Simulation summary

## Ba2Pt3Si5 in Ibam, No. 72
r²SCAN results
reflectivity (450 nm): 44 %
reflectivity (550 nm): 46 %
reflectivity (633 nm): 51 %
reflectivity (650 nm): 51 %

## MnRu3Ga2 in Cmmm, No. 65
r²SCAN results
reflectivity (450 nm): 50 %
reflectivity (550 nm): 44 %
reflectivity (633 nm): 48 %
reflectivity (650 nm): 49 %

## SrSc2Pt3 in P4/mmm
r²SCAN results
reflectivity (450 nm): 42 %
reflectivity (550 nm): 55 %
reflectivity (633 nm): 63 %
reflectivity (650 nm): 63 %

## YHf5 in P-62m
r²SCAN results
reflectivity (450 nm): 57 %
reflectivity (550 nm): 55 %
reflectivity (633 nm): 54 %
reflectivity (650 nm): 53 %

## La6Ag2Au in P-3m1, No. 164
r²SCAN results
reflectivity (450 nm): 57 %
reflectivity (550 nm): 66 %
reflectivity (633 nm): 67 %
reflectivity (650 nm): 67 %

## Zr4GeC3 in P6_3/mmc, No. 194
r²SCAN results
reflectivity (450 nm): 47 %
reflectivity (550 nm): 48 %
reflectivity (633 nm): 51 %
reflectivity (650 nm): 51 %

## Ag5Au6Al in Cmmm, No. 65
r²SCAN results
reflectivity (450 nm): 51 %
reflectivity (550 nm): 77 %
reflectivity (633 nm): 88 %
reflectivity (650 nm): 89 %

## Sc4C2TeS in P-6m2, No. 187
r²SCAN results
reflectivity (450 nm): 34 %
reflectivity (550 nm): 39 %
reflectivity (633 nm): 35 %
reflectivity (650 nm): 34 %

## Co3RhAl4 in P4/mmm
r²SCAN results
reflectivity (450 nm): 42 %
reflectivity (550 nm): 47 %
reflectivity (633 nm): 49 %
reflectivity (650 nm): 49 %

## CaPtZn in Cmcm
r²SCAN results
reflectivity (450 nm): 50 %
reflectivity (550 nm): 57 %
reflectivity (633 nm): 65 %
reflectivity (650 nm): 66 %

## Y3Cu2In3 in P-62m, No. 189
r²SCAN results
reflectivity (450 nm): 46 %
reflectivity (550 nm): 47 %
reflectivity (633 nm): 61 %
reflectivity (650 nm): 62 %

## Tl in Im-3m
r²SCAN results
reflectivity (450 nm): 78 %
reflectivity (550 nm): 73 %
reflectivity (633 nm): 73 %
reflectivity (650 nm): 73 %

## NiPd2S2 in Ibam, No. 72
r²SCAN results
reflectivity (450 nm): 58 %
reflectivity (550 nm): 55 %
reflectivity (633 nm): 58 %
reflectivity (650 nm): 59 %

## MgNiB4 in Pbam, No. 55
r²SCAN results
reflectivity (450 nm): 41 %
reflectivity (550 nm): 40 %
reflectivity (633 nm): 40 %
reflectivity (650 nm): 39 %

## YAu7Ga5 in Imm2, No. 44
r²SCAN results
reflectivity (450 nm): 67 %
reflectivity (550 nm): 72 %
reflectivity (633 nm): 75 %
reflectivity (650 nm): 75 %

## CaAgZn2Ga2 in P-3m1
r²SCAN results
reflectivity (450 nm): 56 %
reflectivity (550 nm): 62 %
reflectivity (633 nm): 64 %
reflectivity (650 nm): 64 %